Simulation summary

compound & space group & case & functional & result \\
\hline
Y6CrGe2S14 & P1, #1 & (010) surface, top layer S, then S and Y, from the bulk band edges & HSE06 & valence band maximum below the vacuum level 5.17 eV \\
Sc3Cu2Zn & P4/mmm & - & HSE06 & calculated band gap 0.00 eV \\